Simulation summary

When NiSi3 [R-3m] is calculated with DFT (r2SCAN), the conventional cell volume (hexagonal axes, 24 atoms) is 378.2 Å³.
We ran DFT (PBEsol) on Cd2Hg3Se2Te3 [Imm2] and found that its conventional cell volume is 641.4 Å³ and its number of atoms in the cell is 20.
When CaPtAs2O8 [C2/m] is calculated with SevenNet-l3i5+D3(BJ) (machine-learned potential), the conventional cell volume (24 atoms) is 316.6 Å³.
We ran DFT (LDA) on InAl2AsSb2 [Cm] and found that its conventional cell volume is 337.7 Å³ and its number of atoms in the cell is 12.
When MoAl35As18P18 [Pm] is calculated with r2SCANh, the conventional cell volume (72 atoms) is 1558 Å³ and the volume per atom is 21.64 Å³.
When LaScAl2O6 [P4/mmm] is calculated with DFT (PBE), the conventional cell volume is 103.4 Å³ and the number of formula units Z is 1.
When Tl2CdAs2Te5 [R3m] is calculated with DFT (r2SCAN), the conventional cell volume (hexagonal axes) is 958.5 Å³ and the number of atoms in the cell is 30.
We ran DFT (PBE) on Sc4YB2N7 [Cm] and found that its conventional cell volume (28 atoms) is 338.2 Å³.
When BiSbTe3 [P2/m] is calculated with optB88-vdW, the conventional cell volume is 355.8 Å³ and the number of atoms in the cell is 10.
When Ni2V2O7 [C2/m] is calculated with DFT (PBEsol), the conventional cell volume (22 atoms) is 250.9 Å³.
We ran r2SCAN+rVV10 on YPtSb [F-43m] and found that its conventional cell volume is 282.2 Å³ and its number of formula units Z is 4.
We ran vdW-DF2 on Ti2GeC [R3m] and found that its conventional cell volume (hexagonal axes, Z = 3) is 172.3 Å³.
When Y2CoCrO6 [R-3] is calculated with SevenNet-l3i5 (machine-learned potential), the conventional cell volume (hexagonal axes) is 342.2 Å³ and the number of formula units Z is 3.
When YbTe [Fm-3m] is calculated with HSE06+D3, the conventional cell volume is 243.2 Å³ and the number of atoms in the cell is 8.
When AgInSe2 [R-3m] is calculated with MACE-MPA-0 (machine-learned potential), the conventional cell volume (hexagonal axes, Z = 3) is 276.7 Å³.
When epsilon-GaTe is calculated with PBE+D3(BJ), the conventional cell volume (8 atoms) is 238.5 Å³ and the volume per atom is 29.82 Å³.